formula  space group  functional  maximum zone-center phonon frequency (no LO–TO splitting) [cm^-1]  phonon frequency ω of the strongest Raman-active mode with 150 < ω < 450 cm⁻¹ [cm^-1]  Raman scattering efficiency of the strongest peak in the 150–450 cm⁻¹ range [10⁻⁹ per cm and steradian]  total Raman scattering efficiency in the 150–450 cm⁻¹ range (excluding LO modes) [10⁻⁹ per cm and steradian]  Raman area ratio A_peak/A_total (strongest peak within 150–450 cm⁻¹ over full spectrum) [%]
BrCl  Cmcm  r2SCAN+rVV10  278  227  2774.5  3806.9  57